{"formula": "CaMg2Sb2", "sg": "P-3m1, no. 164", "xc": "DFT (PBEsol)", "conventional cell volume (5 atoms) [Å³]": 138.8}
{"formula": "CsTl2NbSe4", "sg": "I-42m", "xc": "r2SCAN meta-GGA", "conventional cell volume [Å³]": 554.7, "number of atoms in the cell": 16, "volume per atom [Å³]": 34.67}
{"formula": "Al3As2Ga2InP4", "sg": "Cm, no. 8", "xc": "DFT (PBEsol)", "conventional cell volume [Å³]": 525.8, "number of atoms in the cell": 24, "volume per atom [Å³]": 21.91}
{"formula": "common salt", "xc": "r2SCAN meta-GGA", "conventional cell volume [Å³]": 176.2, "number of formula units Z": 4, "volume per atom [Å³]": 22.03}
{"formula": "Ba3CsHfO13PtRbTa2", "sg": "Cmcm, no. 63", "xc": "r2SCAN+rVV10", "conventional cell volume (88 atoms) [Å³]": 1300, "volume per atom [Å³]": 14.77}
{"formula": "ZnWO4", "sg": "P2/c", "xc": "SevenNet-0 (machine-learned potential)", "conventional cell volume [Å³]": 138.7, "number of formula units Z": 2}
{"formula": "A15 triniobium germanide", "sg": "Pm-3n, no. 223", "xc": "DFT (PBEsol)", "conventional cell volume [Å³]": 135.0, "number of formula units Z": 2}
{"formula": "C2Co5Ga", "sg": "Immm, no. 71", "xc": "MACE-MPA-0 (machine-learned potential)", "remark": "not the ground state", "conventional cell volume [Å³]": 149.8, "number of formula units Z": 2}
{"formula": "Ir4Ni4Ge3Si5", "sg": "Pm", "xc": "r2SCAN meta-GGA", "conventional cell volume [Å³]": 219.4, "number of formula units Z": 1, "volume per atom [Å³]": 13.71}
{"formula": "Cs2KCu3As2", "sg": "R-3m", "xc": "DFT (PBEsol)", "conventional cell volume (hexagonal axes) [Å³]": 674.3, "number of formula units Z": 3, "volume per atom [Å³]": 28.10}
{"formula": "Pt3IrGe4", "sg": "C2/m", "xc": "DFT (PBEsol)", "conventional cell volume (Z = 2) [Å³]": 262.1}
{"formula": "Cr2Ga2S5", "sg": "P63/mmc", "xc": "r2SCAN+rVV10", "conventional cell volume [Å³]": 348.9, "number of formula units Z": 2, "volume per atom [Å³]": 19.38}
{"formula": "InKS2", "sg": "Pna21, no. 33", "xc": "r2SCAN meta-GGA", "conventional cell volume (Z = 4) [Å³]": 457.2}
{"formula": "GaMg2N", "sg": "R-3m, no. 166", "xc": "DFT (PBEsol)", "conventional cell volume (hexagonal axes) [Å³]": 185.1, "number of formula units Z": 3}
{"formula": "bismuth orthotantalate", "sg": "I41/amd, no. 141", "xc": "r2SCAN meta-GGA", "conventional cell volume [Å³]": 378.7, "number of formula units Z": 4}
{"formula": "matlockite-type SrClF", "sg": "P4/nmm", "xc": "r2SCAN meta-GGA", "conventional cell volume (Z = 2) [Å³]": 118.7, "volume per atom [Å³]": 19.79}